DFT results

formula & symmetry & method & N(EF) [per eV per atom] \\
\hline
CaPtCuGe2 & I-4m2, no. 119 & r2SCAN & 0.42 \\
FeRh2Zn & P4/mmm & r2SCAN & 0.22 \\
Y3Ni7Al2 & R-3m, no. 166 & r2SCAN & 0.68 \\
CaAg10Zn2 & Fmmm, no. 69 & r2SCAN & 0.29 \\
Mg2AgZn & P4/mmm, no. 123 & r2SCAN & 0.26 \\
Co7Ga & Fm-3m, no. 225 & r2SCAN & 0.78 \\
HfVPt6 & P4/mmm, no. 123 & r2SCAN & 0.47 \\
La12SnGe5 & Immm & r2SCAN & 0.69 \\
ScPd12Bi3 & P4/mmm, no. 123 & r2SCAN & 0.55 \\
Ba8IrPt3 & R-3m, no. 166 & r2SCAN+rVV10 & 0.47 \\
Nb2Ru3Zn2 & C2/m, no. 12 & r2SCAN & 0.49 \\
Ti2NbCu & P4/mmm, no. 123 & r2SCAN & 1.06 \\
Fr2MnI6 & Fm-3m, no. 225 & r2SCAN+U+rVV10 & 0.56 \\
Fe5Rh & P4/mmm, no. 123 & r2SCAN & 0.47 \\
Ca2PtZn3Ga4 & P-4m2, no. 115 & r2SCAN & 0.39 \\
Y3TiPd12 & P4/mmm & r2SCAN & 0.30 \\
TaPd8Au2 & C2/m, no. 12 & r2SCAN & 0.31 \\
La2Pt4AgGa3 & P-4m2, no. 115 & r2SCAN & 0.39 \\
La2Cu2Ga & Cmmm, no. 65 & r2SCAN & 0.67 \\
Zr3CoIn & C2/m, no. 12 & r2SCAN & 0.72 \\
Cr3Ga & Pm-3n, no. 223 & r2SCAN & 0.41 \\
Y2MgAu2 & P4/mbm & r2SCAN & 0.95 \\
BaSn4Bi2 & C2/m & r2SCAN+rVV10 & 0.39 \\
LaAu2In2 & P4/nmm & r2SCAN & 0.55 \\